Simulation summary

Crystal & Space group & Theory & Paramagnetic Curie–Weiss temperature [K] \\
\hline
MgNiRh14 & P4/mmm & r2SCAN & 129 \\